* Y2Sc2InN5 in Immm: r2SCAN direction-averaged hole mass m_h (harmonic mean) 0.443 mₑ
* Ag2ZnSiS2Se2 in C2: PBEsol direction-averaged hole mass m_h (harmonic mean) 0.983 mₑ, polycrystalline shear modulus in the Voigt-Reuss-Hill approximation 20.05 GPa, polycrystalline Young's modulus (Hill) 54.58 GPa, maximum zone-centre phonon frequency ω_max of the modelled cell 482.5 1/cm, Poisson's ratio (Hill) 0.361, aggregate compressional wave velocity V_P 4.257 km s⁻¹